{"formula": "ZnBaOS", "sg": "Cmcm, orthorhombic", "xc": "r²SCANh", "calculated min. direct gap [eV]": 3.70, "density [g/cm^3]": 5.35, "decomposition energy (negative if stable) [meV atom⁻¹]": -12}
{"formula": "SnMn2S4", "sg": "Cmmm, orthorhombic", "xc": "GW (G0W0@r²SCAN)", "calculated min. direct gap [eV]": 1.55, "calculated band-gap energy (incl. SOC) [eV]": 1.38, "renormalisation factor Z at the valence-band maximum": 0.72, "QP weight at the CBM": 0.77}
{"formula": "C9H12N4O3", "sg": "P-1", "xc": "HSE06", "calculated min. direct gap [eV]": 5.22, "calculated band-gap energy (incl. SOC) [eV]": 5.19}
{"formula": "Li5Cu3O6", "sg": "P1", "xc": "HSE06", "calculated min. direct gap [eV]": 2.00}
{"formula": "RbBr2F", "sg": "P4/mmm, tetragonal", "xc": "HSE06", "calculated min. direct gap [eV]": 2.89, "calculated band-gap energy (incl. SOC) [eV]": 2.71}
{"formula": "CrPSe4", "sg": "C2/m", "xc": "HSE06", "calculated min. direct gap [eV]": 1.27}
{"formula": "PtSO4", "sg": "P42/m, tetragonal", "xc": "HSE06", "calculated min. direct gap [eV]": 4.39, "calculated band-gap energy (incl. SOC) [eV]": 3.98, "calculated smallest same-k valence-to-conduction gap with SOC [eV]": 4.20}
{"formula": "Dy4Zr3O12", "sg": "P-1", "xc": "HSE06", "remark": "4f levels left out", "calculated min. direct gap [eV]": 5.96}
{"formula": "Fe3O4", "sg": "Cmcm", "xc": "GW (G0W0@HSE06)", "calculated min. direct gap [eV]": 1.51, "calculated band-gap energy (incl. SOC) [eV]": 1.33, "renormalisation factor Z at the valence-band maximum": 0.66, "QP weight at the CBM": 0.68}
{"formula": "Pd2S3", "sg": "Cmcm, orthorhombic", "xc": "r²SCAN+rVV10", "calculated min. direct gap [eV]": 0.49}
{"formula": "Cu3Lu2CsSe5", "sg": "Cmcm, orthorhombic", "xc": "r2SCAN", "calculated min. direct gap [eV]": 1.64}
{"formula": "GaAl4N5", "sg": "R3m", "xc": "HSE06", "calculated min. direct gap [eV]": 4.55, "calculated band-gap energy (incl. SOC) [eV]": 4.11, "density [g/cm^3]": 3.88, "decomposition energy (negative if stable) [meV atom⁻¹]": 27}
{"formula": "C5H6O4", "sg": "P-1, triclinic", "xc": "HSE06", "calculated min. direct gap [eV]": 5.18, "calculated band-gap energy (incl. SOC) [eV]": 5.12}
{"formula": "La2O4", "sg": "C2/m, monoclinic", "xc": "HSE06", "calculated min. direct gap [eV]": 4.64, "calculated band-gap energy (incl. SOC) [eV]": 4.52}
{"formula": "MoNi3O6", "sg": "C2/m, monoclinic", "xc": "r²SCAN+U", "calculated min. direct gap [eV]": 1.01}
{"formula": "Ta2Cs3AsS11", "sg": "P21/c, monoclinic", "xc": "HSE06", "calculated min. direct gap [eV]": 2.77, "calculated band-gap energy (incl. SOC) [eV]": 2.75, "calculated smallest same-k valence-to-conduction gap with SOC [eV]": 2.76}